formula; symmetry; functional; result
In₂Pd₃Sc₂; #166; r2SCAN meta-GGA; "interband imaginary permittivity ε″ at 0.5 eV 53; interband imaginary permittivity ε″ at 0.75 eV 40; interband imaginary permittivity ε″ at 1 eV 34; interband imaginary permittivity ε″ at 1.25 eV 26; interband imaginary permittivity ε″ at 1.5 eV 22; interband imaginary permittivity ε″ at 2 eV 17"
CuMgS₄Zn₂; #121; r2SCAN meta-GGA; "interband imaginary permittivity ε″ at 0.5 eV 11; interband imaginary permittivity ε″ at 0.75 eV 3.3; interband imaginary permittivity ε″ at 1 eV 2.3; interband imaginary permittivity ε″ at 1.25 eV 2.4; interband imaginary permittivity ε″ at 1.5 eV 1.3; interband imaginary permittivity ε″ at 2 eV 0.72"
MoTa; #65; r2SCAN meta-GGA; "interband imaginary permittivity ε″ at 3 eV 18; interband imaginary permittivity ε″ at 5 eV 18"
YCoNi; P-6m2; r2SCAN meta-GGA; "interband imaginary permittivity ε″ at 0.5 eV 43; interband imaginary permittivity ε″ at 0.75 eV 42; interband imaginary permittivity ε″ at 1 eV 43; interband imaginary permittivity ε″ at 1.25 eV 42; interband imaginary permittivity ε″ at 1.5 eV 35; interband imaginary permittivity ε″ at 2 eV 27"
LaRhPtGe2; P4/nmm; r2SCAN meta-GGA; "interband imaginary permittivity ε″ at 3 eV 9.7; interband imaginary permittivity ε″ at 5 eV 8.0"
Al₄IrRh₃; #47; r2SCAN meta-GGA; "interband imaginary permittivity ε″ at 0.5 eV 18; interband imaginary permittivity ε″ at 0.75 eV 22; interband imaginary permittivity ε″ at 1 eV 23; interband imaginary permittivity ε″ at 1.25 eV 22; interband imaginary permittivity ε″ at 1.5 eV 18; interband imaginary permittivity ε″ at 2 eV 14"
Ir₂La₃Mg₃Pt; #189; r2SCAN meta-GGA; "interband imaginary permittivity ε″ at 0.5 eV 95; interband imaginary permittivity ε″ at 0.75 eV 60; interband imaginary permittivity ε″ at 1 eV 45; interband imaginary permittivity ε″ at 1.25 eV 33; interband imaginary permittivity ε″ at 1.5 eV 23; interband imaginary permittivity ε″ at 2 eV 18"
Ba₃I₂P₃; #62; r²SCAN+rVV10; "interband imaginary permittivity ε″ at 3 eV 1.7; interband imaginary permittivity ε″ at 5 eV 5.2"
C₂GeSc₄Si; #187; r2SCAN meta-GGA; "interband imaginary permittivity ε″ at 3 eV 9.6; interband imaginary permittivity ε″ at 5 eV 7.7"
In₂Rh₃Y; #164; r2SCAN meta-GGA; "interband imaginary permittivity ε″ at 0.5 eV 55; interband imaginary permittivity ε″ at 0.75 eV 36; interband imaginary permittivity ε″ at 1 eV 35; interband imaginary permittivity ε″ at 1.25 eV 31; interband imaginary permittivity ε″ at 1.5 eV 24; interband imaginary permittivity ε″ at 2 eV 16"
MnNiSi; #189; r2SCAN meta-GGA; "interband imaginary permittivity ε″ at 0.5 eV 41; interband imaginary permittivity ε″ at 0.75 eV 32; interband imaginary permittivity ε″ at 1 eV 34; interband imaginary permittivity ε″ at 1.25 eV 36; interband imaginary permittivity ε″ at 1.5 eV 27; interband imaginary permittivity ε″ at 2 eV 16"
Ga₂Ir₂MnNiTi₂; #115; r2SCAN meta-GGA; "interband imaginary permittivity ε″ at 0.5 eV 41; interband imaginary permittivity ε″ at 0.75 eV 31; interband imaginary permittivity ε″ at 1 eV 29; interband imaginary permittivity ε″ at 1.25 eV 22; interband imaginary permittivity ε″ at 1.5 eV 24; interband imaginary permittivity ε″ at 2 eV 24"